Calculated properties

Within PBEsol + spin-orbit coupling, orthorhombic Ag₃Sn is found to have a high-energy cut-off of the phonon spectrum of 20 meV. HoAu₂ (I4/mmm, No. 139) was studied in r2SCAN meta-GGA, where its high-energy cut-off of the phonon spectrum equals 18 meV. Ba₃Mg₃In₈ (Immm, No. 71) was studied in r2SCAN meta-GGA, where its high-energy cut-off of the phonon spectrum equals 26 meV. CrSi2-type TaGe₂ was studied in r2SCAN meta-GGA, where its high-energy cut-off of the phonon spectrum equals 32 meV. Holes in the valence band of B3 BeTe was studied in PBEsol on HSE06 bands + spin-orbit coupling, where its high-energy cut-off of the phonon spectrum equals 66 meV. MoSi2-type Ti2Pd (I4/mmm) was studied in r2SCAN meta-GGA, where its high-energy cut-off of the phonon spectrum equals 40 meV. IrIn₂ (Fddd, No. 70) was studied in PBEsol + spin-orbit coupling, where its high-energy cut-off of the phonon spectrum equals 27 meV. CaZnSn (P6₃mc, No. 186) was studied in PBEsol + spin-orbit coupling, where its high-energy cut-off of the phonon spectrum equals 28 meV. Ta₂Ge (I4/mcm, No. 140) was studied in r2SCAN meta-GGA, where its high-energy cut-off of the phonon spectrum equals 37 meV. Ba₂Bi₃ (Immm, No. 71) was studied in PBEsol + spin-orbit coupling, where its high-energy cut-off of the phonon spectrum equals 13 meV. Within PBEsol + spin-orbit coupling, La2Rh2Au (Cmmm) is found to have a high-energy cut-off of the phonon spectrum of 22 meV. Within r2SCAN meta-GGA, HfRh₄Zn₂Al (P4/mmm, No. 123) is found to have a high-energy cut-off of the phonon spectrum of 39 meV. LaRh (Cmcm, No. 63) was studied in r2SCAN meta-GGA, where its high-energy cut-off of the phonon spectrum equals 20 meV.